DFT (PBE) run on tetragonal MoNTa (P4/nmm, No. 129) finished: volume of the unit cell (6 atoms) = 75.22 Å³
DFT (PBE) run on rhombohedral BCr2LaO6 (R32, No. 155) (remark: not the ground state) finished: unit-cell volume (hexagonal axes, 30 atoms) = 323.0 Å³
HISS run on tetragonal Pd6SbY (P4/mmm, No. 123) finished: conventional cell volume (Z = 1) = 132.5 Å³
r2SCAN meta-GGA run on orthorhombic BaIrO2 (Cmcm, No. 63) finished: unit cell volume = 276.5 Å³, number of formula units Z = 4
SCAN run on hexagonal AgRu (P-6m2, No. 187) finished: cell volume V = 30.68 Å³, number of formula units Z = 1
PBE+D3(BJ) run on orthorhombic ordered AlP0.8As0.2 (Imm2, No. 44) finished: unit-cell volume = 415.2 Å³, number of atoms in the cell = 20
r2SCAN meta-GGA run on monoclinic NbO8TaY2 (C2, No. 5) finished: unit-cell volume = 295.1 Å³, number of formula units Z = 2
r2SCAN meta-GGA run on As3Te2S2 (C2/m) finished: cell volume V = 373.9 Å³, number of formula units Z = 2
r2SCAN meta-GGA run on CsNa4Ag3F12 (Im-3) finished: unit cell volume = 581.2 Å³, number of formula units Z = 2
r2SCAN meta-GGA run on cubic Fe4PaY (F-43m, No. 216) finished: unit cell volume = 388.1 Å³, number of atoms in the cell = 24
SevenNet-l3i5 (machine-learned potential) run on rhombohedral O3TiV (R3c, No. 161) (remark: not the ground state) finished: volume of the conventional unit cell (hexagonal axes) = 324.5 Å³, number of atoms in the cell = 30
r2SCAN+rVV10 run on hexagonal BiLaPd (P6_3/mmc, No. 194) finished: unit cell volume = 157.7 Å³, number of atoms in the cell = 6